Computed values

| crystal | symmetry | functional | remark | result |
|---|---|---|---|---|
| Ba2Ca3Pt4 | P21/c | DFT (r2SCAN) | - | cell volume V (Z = 2) 474.7 Å³; volume per atom 26.37 Å³ |
| Y3GaC | Imma | DFT (r2SCAN) | - | unit cell volume 454.8 Å³; number of atoms in the cell 20 |
| Sc<sub>2</sub>HfGeSe<sub>6</sub> | C2/m | DFT (r2SCAN) | - | conventional cell volume 500.6 Å³; number of atoms in the cell 20 |
| GaAl3Sb2As2 | Pm | PET-MAD-S 1.6 (machine-learned potential) | - | cell volume 208.1 Å³; number of atoms in the cell 8 |
| Ag2Pd2O7 | Fd-3m | DFT (PBEsol) | - | cell volume V (88 atoms) 978.6 Å³ |
| intermetallic CaCu<sub>2</sub>Ga<sub>2</sub> | I4/mmm | DFT (r2SCAN) | - | cell volume V (10 atoms) 176.1 Å³ |
| γ-titanium aluminide | P4/mmm | PBEsol, at 300 K with vibrations, on the crystal relaxed again in that | - | conventional cell volume 31.88 Å³; number of formula units Z 1 |
| HgSiSe<sub>3</sub> | C222<sub>1</sub> | DFT (r2SCAN) | - | volume of the conventional unit cell (Z = 4) 554.2 Å³; volume per atom 27.71 Å³ |
| hexagonal close-packed rhenium | - | BLYP | - | conventional cell volume 31.06 Å³; number of atoms in the cell 2; volume per atom 15.53 Å³ |
| LuTa<sub>3</sub>C<sub>3</sub>N | P4/nmm | DFT (LDA) | - | unit cell volume (Z = 2) 177.9 Å³ |
| BaPbNi2O6 | P312 | DFT (r2SCAN) | - | volume of the conventional unit cell 148.4 Å³; number of atoms in the cell 10; volume per atom 14.84 Å³ |
| HgGe<sub>2</sub>O<sub>5</sub> | P-1 | DFT (r2SCAN) | - | conventional cell volume 188.6 Å³; number of atoms in the cell 16 |
| B20 PtAl | P2<sub>1</sub>3 | HSE06+D3 | - | cell volume (8 atoms) 111.0 Å³ |
| HgSnS<sub>2</sub> (mercury tin sulfide) | Amm2 | r²SCAN+rVV10 | - | volume of the unit cell (Z = 2) 181.4 Å³ |
| intermetallic RuCu | P4/nmm | TM | doubtful: the cell isn't fully relaxed | cell volume 50.40 Å³; number of atoms in the cell 4; volume per atom 12.60 Å³ |
| Nb<sub>2</sub>Ni<sub>3</sub>P<sub>4</sub> (niobium nickel phosphide) | P-3m1 | DFT (r2SCAN) | - | unit cell volume (9 atoms) 124.8 Å³; volume per atom 13.87 Å³ |
| ZnHgSeTe | P3m1 | DFT (r2SCAN) | - | conventional cell volume 115.6 Å³; number of formula units Z 1 |
| W2O3Br4 | C2/m | r²SCAN+rVV10 | - | cell volume V (36 atoms) 817.9 Å³ |
| intermetallic Y<sub>3</sub>Pt<sub>2</sub>Ga<sub>9</sub> | Immm | DFT (r2SCAN) | - | unit-cell volume (28 atoms) 512.1 Å³ |
| In<sub>3</sub>N<sub>2</sub>P | Cmc2<sub>1</sub> | PET-OMAD-S (machine-learned potential) | - | unit cell volume 437.9 Å³; number of atoms in the cell 24 |
| TiSnS<sub>4</sub> (titanium tin sulfide) | P3m1 | PET-OMat-S+D3(BJ) (machine-learned potential) | - | unit-cell volume (6 atoms) 124.4 Å³; volume per atom 20.74 Å³ |
| intermetallic Ni<sub>2</sub>CuGa | P-3m1 | DFT (r2SCAN) | - | unit cell volume (24 atoms) 273.4 Å³; volume per atom 11.39 Å³ |
| SrPtAlGaSi | C2 | SG4 | - | unit cell volume 192.7 Å³; number of atoms in the cell 10; volume per atom 19.27 Å³ |
| intermetallic PtAg<sub>3</sub> | Pm-3m | DFT (PBEsol) | - | conventional cell volume (Z = 1) 64.42 Å³ |